DFT results

Task: estimate the r2SCAN+rVV10 with HSE06 band edges result for a fluorine substitutional on selenium in trigonal ordered Cd0.5Zn0.5Se (P3m1) (1b site (1/3, 2/3, 0.85)).
Answer: transition level above valence band (+1/-1) 1.23 eV and transition level below conduction band (+1/-1) 0.52 eV

Task: estimate the r2SCAN+rVV10 result for monoclinic CeYTh2Se4 (P2/m).
Answer: formation energy -1.90 eV per atom

Task: estimate the r2SCAN result for TiIrPdAl (I-4m2).
Answer: nearest neighbours (Ir–Al) 2.69 Å, nearest neighbours (Ti–Ir) 2.69 Å and nearest neighbours (Ti–Pd) 2.69 Å

Q: What does r2SCAN give for monoclinic Ba2AgPuO6 (C2/m)?
A: The calculated band gap is 1.26 eV.

Task: estimate the r2SCAN+rVV10 result for monoclinic C12H24N2O2 (P2_1/c).
Answer: elastic constant (C46) 1.0 GPa

Q: What does HSE06 give for B migration by the interstitial mechanism in SiC (3C, charge +3) (remark: this method missed its lab check)?
A: The migration barrier (in all three dimensions) is 3.09 eV.

Q: What does PBEsol+SOC give for EuSrTi2O6 (I-42m) (at 6 GPa)?
A: The density of states within about 0.2 eV of the Fermi level is 0.838 states/eV per atom, the largest spin moment on one atom is 6.375 μB and the largest orbital moment on one atom, in size is 0.558 μB.

Task: estimate the PET-OMat-S (machine-learned potential) result for orthorhombic copper germanium selenide (Imm2) (-0.5% (010) biaxial strain).
Answer: lowest optical phonon at the zone centre (negative if imaginary) 51.40 cm⁻¹